{"formula": "ordered MgBeS₀.₅Se₁.₅", "sg": "P3m1", "xc": "GW (G0W0@HSE06)", "calculated minimum vertical band gap [eV]": 4.843}
{"formula": "MgZr", "case": "film with its surfaces parallel to the (001) planes, film thickness ~10 Å, {100}-oriented with respect to the parent cubic axes, Ag in place of the outermost Mg", "xc": "DFT-LDA", "work function φ [eV]": 4.05}
{"formula": "Ba₂Pt₂In", "sg": "Immm", "xc": "r2SCAN meta-GGA", "imaginary part of the interband dielectric function at 3 eV": 7.6, "imaginary part of the interband dielectric function at 5 eV": 5.6}
{"formula": "Sc₇P₃", "sg": "P6₃mc", "xc": "r2SCAN meta-GGA", "occupation n_3d per Sc atom": 1.9, "mean energy of the filled scandium 3d states measured from the Fermi level [eV]": -1.64, "occupation n_3p per P atom": 4.1, "mean energy of the filled phosphorus 3p states measured from the Fermi level [eV]": -3.83}
{"formula": "Zr₈Pd₃Cu", "sg": "P4/mmm", "xc": "r2SCAN meta-GGA", "remark": "metallic, and in good metals electrons carry most of the heat", "ratio of bulk modulus to shear modulus": 2.60, "longitudinal acoustic velocity [km s⁻¹]": 4.94, "shear-wave speed c_s [km s⁻¹]": 2.49, "v_m [km s⁻¹]": 2.80, "characteristic Debye temperature Θ [K]": 307, "minimum lattice thermal conductivity [W/mK]": 0.75}
{"formula": "K₂MgCl₂I₂", "sg": "I4/mmm", "xc": "DFT-LDA", "E_form [eV/atom]": -1.89}
{"formula": "CeHg₄Pb", "sg": "P6/mmm", "xc": "r2SCAN meta-GGA", "E_form [eV/atom]": -0.31}
{"formula": "BaPt₃P", "sg": "P4mm", "case": "lattice fixed to that of SrPt₃P", "xc": "DFT-LDA", "calculated energy band gap [eV]": 0.00}
{"formula": "HfTiMoZn", "sg": "P4mm", "xc": "r2SCAN meta-GGA", "interband ε_2 averaged over 800–2500 nm": 30}
{"formula": "Hf₂Si", "sg": "Pnma", "experiment": "Hf2Si (I4/mcm): formation enthalpy = -190 kJ/mol (298 K)", "xc": "r2SCAN meta-GGA", "E_form [eV/atom]": -0.62}
{"formula": "ScPdSn", "sg": "P6̄2m", "xc": "r2SCAN meta-GGA", "density of states at the Fermi level with spin-orbit coupling [per eV per atom]": 0.29}
{"formula": "In2AlP3", "sg": "I-4m2", "xc": "r2SCAN meta-GGA", "Raman shift of the strongest line [cm-1]": 340, "percentage share of the strongest Raman line in the spectrum's area": 31, "Raman efficiency dS/dΩ of the most intense line [×10⁻⁹ per cm per sr]": 680, "total Raman scattering efficiency [×10⁻⁹ per cm per sr]": 2200, "average ion-clamped dielectric constant": 8.73}
{"formula": "BaNiInO₄", "sg": "R3̄", "xc": "r²SCAN+U", "E_form [eV/atom]": -1.93}
{"formula": "wolframite-type InVO4", "sg": "P2/c", "case": "V on In's site", "xc": "r²SCAN with HSE06 band edges", "remark": "further charges may be stable", "emission FWHM at room temperature for hole capture in charge state +1 [eV]": 0.55}
{"formula": "SrRuAs₂", "sg": "P4/nmm", "case": "99Ru Mössbauer spectrum", "xc": "r2SCAN meta-GGA", "Ru Mössbauer isomer shift with respect to ruthenium metal [mm/s]": -0.49, "eQV_zz(Ru) [mm/s]": 0.37, "Ru-site V_zz [×10²¹ V/m²]": 4.83, "(V_xx − V_yy)/V_zz at the Ru site": 0.00}
{"formula": "FrBrCl₂", "sg": "R3̄m", "xc": "r²SCAN+rVV10", "hull distance [meV atom⁻¹]": 0.0, "ρ_calc [g cm⁻³]": 4.68, "ΔH_f (incl. SOC) [eV/atom]": -1.309}
{"formula": "Mg₂TaN₃", "sg": "C2/m", "case": "Ti substituting for Ta (Ti(Ta))", "xc": "r²SCAN with HSE06 band edges", "acceptor ionization energy (-/0) [eV]": 0.00, "E_c − ε(-/0) [eV]": 2.13}
{"formula": "Y₂Ni₃CuGa₄", "sg": "P4̄m2", "xc": "r2SCAN meta-GGA", "electronic density of states at the Fermi level N(E_F) [per eV per atom]": 0.63}
{"formula": "tetragonal spinel CuRh₂O₄", "xc": "r2SCAN meta-GGA", "electronic density of states at the Fermi level N(E_F) [per eV per atom]": 0.33}
{"formula": "MnHfSnO₆", "sg": "P4₂nm", "xc": "r²SCAN + spin-orbit coupling", "MAE per unit volume [MJ/m³]": -0.17, "E_MCA [meV per magnetic atom]": -0.11}
{"formula": "ZrNbMo", "sg": "Imma", "xc": "r2SCAN meta-GGA", "imaginary part of the interband dielectric function at 3 eV": 20, "imaginary part of the interband dielectric function at 5 eV": 13}
{"formula": "Au₃PS₄", "sg": "P4̄3m", "xc": "GGA-PBEsol", "calculated energy band gap [eV]": 0.00}
{"formula": "Ag₆AlF₁₂", "sg": "R3̄", "xc": "r2SCAN meta-GGA", "average on-site IFC (Ag) [N/m]": 114, "average on-site IFC (Al) [N/m]": 343, "average on-site IFC (F) [N/m]": 84}
{"formula": "sulvanite Cu3VS4", "sg": "P-43m", "case": "V on Cu's site, in the growth that favours it most", "xc": "r²SCAN with HSE06 band edges", "formation energy with the Fermi level at midgap [eV]": 1.45}